First-principles data

| Crystal | Space group | System | Functional | Remark | Result |
|---|---|---|---|---|---|
| Cs2Ag2ZrTe4 | C222 | - | r2SCAN+rVV10 | - | m*_DOS (electrons) 0.62 m_0; N_C (300 K) 1.2e+19 per cm³; CB1–CB2 separation 0.52 eV; hole mass 0.82 m_0; m_dh* 0.86 m_0; effective density of states for holes at T = 300 K 2e+19 per cm³ |
| In2WO5 | P21/c | - | r2SCAN | - | density ρ 7.66 g/cc; atomisation energy per atom 5.27 eV atom⁻¹ |
| Tl3Au2Br7 | I4/mmm | - | r2SCAN+rVV10 | - | DOS(E_F) (with SOC) 0.13 per eV per atom |
| LaRh2Zn2B | P4/mmm | - | PBEsol | - | frequency of the lowest Γ-point optical mode (negative values denote imaginary frequencies) 61.43 cm-1; ρ_ph(300 K) in the ab plane 23.43 micro-ohm cm; c-axis resistivity due to electron-phonon scattering at 300 K 15.92 micro-ohm cm; electron-phonon coupling constant λ 0.170; electron mean free path λ (300 K) 13.00 nm |
| Cu2PdSiS4 | I-42m | - | HSE06 | - | theoretical electronic band gap 0.00 eV |
| Pt8Zn2Ge | C2/m | - | r2SCAN | - | mean Bader basin volume V_Bader of Pt 16.7 Å³; mean Bader basin volume V_Bader of Zn 10.0 Å³; mean Bader basin volume V_Bader of Ge 11.4 Å³ |
| Nb2PdS6 | C2/m | - | r2SCAN+rVV10 | - | shear elastic modulus 21 GPa; Young's modulus (Y) 55 GPa |
| trigonal Pr2O3(0001)/hexagonal MoTe2(0001) interface | - | - | r2SCAN+rVV10 | - | interfacial work of separation 0.397 J m⁻²; minimum distance across the interface d_min 3.22 Å; interface dipole -0.126 eV |
| La2N2Se | C2/c | holes | r2SCAN with spin–orbit coupling | The undoped crystal's own electrons and holes change the coefficient by 10 μV/K or more up to 10¹⁹ per cm³ at 900 K, and the second set's often at heavier doping and lower temperature too. Those values hang on the gap, and on giving electrons and holes the same relaxation time. r2SCAN usually makes a gap too narrow. HSE06 gives these bands a gap of 1.28 eV | largest ratio of power factor to scattering time at 300 K 22 ×10¹⁰ W/(m K² s); largest ratio of power factor to scattering time at 600 K 45 ×10¹⁰ W/(m K² s); largest ratio of power factor to scattering time at 900 K 67 ×10¹⁰ W/(m K² s) |
| Li3Sc2TiS6 | C2/m | - | HSE06 | - | maximum absolute local magnetic moment on Ti (atomic-sphere integration) 0.80 μ_B |
| EuTiO3 | Pm-3m | - | r2SCANh | - | site-resolved spin magnetic moment of Eu 6.75 μ_B |
| brushite CaHPO4·2H2O | - | holes | HSE06 with spin–orbit coupling | The holes are so heavy that they may hop rather than move in bands, which the calculation assumes | largest ratio of power factor to scattering time at 300 K 8.5 ×10¹⁰ W/(m K² s); largest ratio of power factor to scattering time at 600 K 8.0 ×10¹⁰ W/(m K² s); largest ratio of power factor to scattering time at 900 K 6.6 ×10¹⁰ W/(m K² s) |
| Ag3PO4 (silver phosphate) | P-3m1 | [11-20] axis strained uniaxially by +0.5% | HSE06 | - | frequency of the lowest Γ-point optical mode (negative values denote imaginary frequencies) 24.72 cm-1 |
| Gd2PtAl6Si4 | R-3m | - | r2SCAN | - | volume-normalised absorption cross-section of a small spherical particle in water over 400–700 nm 12 μm²/μm³; volume-normalised absorption cross-section of a small spherical particle in water over 700–1350 nm 5.3 μm²/μm³ |
| Sr3GaGe3 | C2/m | - | r2SCAN | - | density ρ 4.87 g/cc; decomposition energy (negative if stable) 52 meV atom⁻¹; atomisation energy per atom 3.47 eV atom⁻¹; DOS(E_F) 0.23 per eV per atom |
| Ta2N | P-31m | -2.4% uniaxial strain along [1-100] | HSE12 | - | electronic density of states near the Fermi level (within about 0.2 eV) 0.247 states/eV per atom; σ (uniaxial, tension positive) -9.859 GPa |
| double perovskite Sr2MgUO6 | - | - | r2SCAN | - | optical dielectric constant 3.85; ionic dielectric constant 10.2; refractive index 1.96; optical anisotropy Δn 0.019; below-gap reflectance 0.105; electronic polarizability 16.0 Å³ per formula unit |
| CoSi(100)/B4C(010) interface | - | - | r2SCAN+rVV10 | this method failed a lab check: work of separation | interfacial work of separation 3.11 J m⁻² |
| Mg2Rh4Zn2B | I4/mmm | - | r2SCAN | - | plasma energy ħω_p 4.29 eV; √⟨v_F²⟩ 5.89 ×10⁵ m/s; ρ_0 × λ 16.5 ×10⁻¹⁶ Ω m²; minimum plasma energy ħω_p 4.24 eV; maximum Drude plasma frequency 4.41 eV; ρ × λ (best axis) 14.9 ×10⁻¹⁶ Ω m² |
| CsBeGaI4 | P21/m | - | r2SCAN+rVV10 | - | energy above the hull (EAH) 52 meV atom⁻¹; atomisation energy per atom 2.82 eV atom⁻¹; density ρ 4.53 g/cc; formation energy E_f calculated with spin–orbit coupling (SOC) -0.875 eV atom⁻¹ |
| TiTa3N6 | R3 | - | r2SCAN | - | heat of formation -1.27 eV atom⁻¹ |
| Sr2NiF7 | P2_1/c | - | r2SCAN+U | - | magnetic moment on the nickel atom 0.91 μ_B |
| Y3Si5ON9 | Pbcm | - | r2SCAN | - | O-site V_zz 3.65 ×10²¹ V/m²; quadrupole asymmetry parameter for oxygen 0.30; unsigned quadrupole coupling constant (QCC) of O 2.26 MHz; O NQR frequency ν_NQR (highest line) 0.666 MHz |
| CdGeAsP | I2_12_12_1 | - | r2SCAN with spin–orbit coupling | The undoped crystal's own electrons and holes change the coefficient by 10 μV/K or more up to 10¹⁸ per cm³ at 900 K, and the second set's often at heavier doping and lower temperature too. Those values hang on the gap, and on giving electrons and holes the same relaxation time. r2SCAN usually makes a gap too narrow. HSE06 gives these bands a gap of 1.07 eV | relaxation-time-normalized electrical conductivity of the undoped crystal parallel to the a axis at 600 K 0.0044 ×10¹⁸ per Ω m s; relaxation-time-normalized electrical conductivity of the undoped crystal parallel to the a axis at 900 K 0.074 ×10¹⁸ per Ω m s; undoped conductivity σ along lattice vector b divided by scattering time τ at 600 K 0.0040 ×10¹⁸ per Ω m s; undoped conductivity σ along lattice vector b divided by scattering time τ at 900 K 0.068 ×10¹⁸ per Ω m s; c-axis electrical conductivity per relaxation time σ/τ of the undoped material at 600 K 0.0052 ×10¹⁸ per Ω m s; c-axis electrical conductivity per relaxation time σ/τ of the undoped material at 900 K 0.083 ×10¹⁸ per Ω m s |